Crystal  Symmetry  Case  Theory  Remark  Result
elpasolite Rb2NaInF6  -  -  PET-OMAD-S (machine-learned potential)  -  incompressibility 39 GPa
Sr3Ga2TiO8  P21  -  r2SCAN meta-GGA  -  magnetic moment 0.0 μ_B/atom
cubic Laves phase CaIr2  -  constrained to the YIr2 lattice  DFT (PBE)  -  DOS near EF (about ±0.2 eV) 1.010 states/eV per atom
LuB2  P6/mmm  on the lattice of MgB2  DFT (PBEsol)  -  DOS near EF (about ±0.2 eV) 0.285 states/eV per atom; average electron speed at the Fermi level 7.030 10⁵ m/s; Drude plasma energy ħω_p averaged over directions 6.409 eV; intraband plasma energy for polarisation parallel to the basal plane 6.639 eV; c-axis unscreened plasma energy 5.922 eV; direction-averaged ρλ 8.735 10⁻¹⁶ Ω m²
W5Mo3  R32  -  DFT (PBE)  doubtful: it includes the strain energy of another functional's geometry  E_f 0.1 eV/atom
Zr2H  P-3m1  -  r2SCAN meta-GGA  -  incompressibility 105 GPa
Be2PdS3  P42/mmc  -  an optimally tuned hybrid (PBE-based, with a spin-orbit correction)  -  computed direct–fundamental bandgap difference (optimally tuned hybrid functional) 0.00 eV
BaMn(TeO3)2  R-3  start: r²SCAN  spin-polarised G₀W₀@r²SCAN (with PBEsol+U's spin-orbit coupling added)  -  fundamental gap from one-shot GW on top of r2SCAN with SOC included 4.15 eV; CBM spin splitting (G0W0+SOC, r²SCAN starting point) 0.00 eV; spin-orbit-corrected offset of the lowest empty d level above EC in single-shot GW starting from r2SCAN 1.50 eV
Ti2NbSb  P42/mmc  -  r2SCAN meta-GGA  -  maximum on-site magnetic moment 0.59 Bohr magnetons; saturation magnetic polarisation Js 0.28 T; magnitude of the spin polarization at the Fermi level 29 %; E(lowest non-FM order) − E(FM) 10 meV per magnetic atom
parkerite-type Pd3Bi2Se2  -  element: Pd  r²SCAN, initial state alone  -  average palladium 3d5/2 XPS binding energy (initial-state estimate) 335.91 eV; range of initial-state Pd 3d5/2 binding energies across sites 0.03 eV
CrAsO3  R-3  -  r²SCAN+rVV10  -  crystal density 4.52 g/cc; formation energy ΔEcp relative to the most competing phases -4 meV atom⁻¹; cohesive energy per atom 4.97 eV/atom
YTc2Si2B  P4/mmm  -  r2SCAN meta-GGA  -  volume per atom 15 A^3/atom
RuCu2Al  P-3m1  -  r2SCAN meta-GGA  -  minimum optical phonon frequency ω_min at the Γ point (imaginary modes negative) 93.76 cm^-1
CsTiF4  P4/mmm  -  DFT (PBE)  -  crystal density 3.88 g/cc; formation energy ΔEcp relative to the most competing phases 6 meV atom⁻¹; cohesive energy per atom 4.97 eV/atom; Fermi-level density of states 0.76 per eV per atom
KAsS2  R-3m  -  WC  doubtful  direction-averaged hole mass mh (harmonic mean) 1.023 m₀
chalcopyrite-type LiPN2  -  -  DFT (PBEsol)  -  minimum optical phonon frequency ω_min at the Γ point (imaginary modes negative) 317.8 cm^-1; lattice thermal conductivity at 300 K, averaged over x, y and z 40.42 W m⁻¹ K⁻¹; lattice thermal conductivity perpendicular to the c axis at 300 K 39.26 W m⁻¹ K⁻¹; κph ∥ c at 300 K 42.74 W m⁻¹ K⁻¹; mean phonon thermal conductivity κph at 300 K, excluding phonon-isotope scattering 42.16 W m⁻¹ K⁻¹